Computed values

1. LaIr$_2$Ge$_2$ [P4/nmm]: r²SCAN+rVV10 net magnetisation per formula unit 0.00 μB
2. cobalt niobate [C2/m]: r²SCAN+U total spin moment 0.00 μB per formula unit
3. BaLaMgO$_2$(BO$_3$) [P4bm]: r²SCAN total magnetic moment 0.00 μB per formula unit
4. BeB7 [Cm]: r²SCAN total magnetic moment 0.00 μB per formula unit
5. Cd4AsP3 [P21]: r²SCAN+rVV10 net magnetic moment 0.00 μB/formula unit
6. Nb$_2$BC [Cmcm]: PBEsol total spin moment 0.00 μB per formula unit
7. BaAgZnO$_3$ [Cmc2$_1$]: r²SCAN total magnetic moment 0.00 μB/formula unit
8. Tl$_6$HgMoP$_8$O$_{16}$F$_{16}$ [C2/m]: r²SCAN+rVV10 (remark: the magnetic order is undecided) magnetic moment per formula unit 4.00 μB
9. Ca$_3$MgPb$_2$ [I-42d]: r²SCAN net magnetic moment 0.00 μB per formula unit
10. Ga2Sn2S5 [Pna21]: r²SCAN net magnetic moment 0.00 μB per formula unit
11. K$_2$NaLaAs$_2$ [Ibam]: r²SCAN net magnetisation per formula unit 0.00 μB
12. MnGa$_2$Si$_3$ [P-4m2]: r²SCAN (remark: the magnetic order is undecided) magnetic moment 0.65 μB per formula unit
13. TlSb$_4$F$_{13}$ [I-4]: PBE net moment 0.00 μB/formula unit
14. tungsten trioxide [P6$_3$cm]: r²SCAN+U total magnetic moment 0.00 μB/formula unit
15. MnTi$_2$Cl$_6$ [C2/c]: r²SCAN+U magnetic moment 0.00 μB/formula unit
16. C15 LaPt$_2$ [Fd-3m]: r²SCAN total spin moment per formula unit 0.00 μB
17. Fe$_3$Pt$_4$Cu [P4/mmm]: r²SCAN magnetic moment 10.93 μB per formula unit
18. SnFeCo<sub>2</sub>O<sub>6</sub> [R3]: r²SCAN+U net magnetisation per formula unit 2.0 μB
19. HfIrCoAl [F-43m]: optB86b-vdW+SOC (remark: other calculations of this phase find no net moment) total spin moment 0.97 μB/formula unit
20. KSc$_{29}$Zr$_6$As$_{28}$Te$_{14}$ [P-3]: r²SCAN net magnetisation per formula unit 0.00 μB
21. CaCrO3 [P4/mbm]: r²SCAN+U net magnetic moment 0.00 μB/formula unit
22. Cu$_8$Zn$_9$NiS$_{18}$ [P31m]: r²SCAN (remark: the magnetic order is undecided) magnetic moment 0.77 μB per formula unit
23. LiVSiO$_4$ [Cmcm]: r²SCAN+U total magnetic moment 0.00 μB per formula unit
24. AgAuHg [I4mm]: r²SCAN+rVV10 magnetic moment 0.00 μB/formula unit